| Compound | Symmetry | Functional | Conventional cell volume (Z = 2) [Å³] | Volume per atom [Å³] |
|---|---|---|---|---|
| Ca₂AlRhO₆ | P2₁/c, no. 14 | r2SCAN meta-GGA | 213.2 | 10.66 |